Calculated properties

| crystal | symmetry | case | method | remark | result |
|---|---|---|---|---|---|
| monoclinic ZrO₂ | P2₁/c | scandium on the zirconium site complexed with germanium on the zirconium site | r2SCAN meta-GGA | - | E(0/-) - E_VBM 0.33 eV; E(-/3-) - E_VBM 3.18 eV |
| Co2Pt8Be7Ga3 | Pmmm | - | r2SCAN meta-GGA | the magnetic order is undecided | net spin moment 0.0 Bohr magnetons per atom |
| Ba2CaSi4B2O14 | I-42m | - | r2SCAN meta-GGA | - | in-plane (ab) electron effective mass 0.58 m_0; electron mass parallel to the c-axis 0.53 m_0 |
| Al₃AgY₂ | Cm | - | r2SCAN meta-GGA | - | logarithmic derivative of the magnetic moment with respect to volume -0.15; bulk modulus B 80.0 GPa |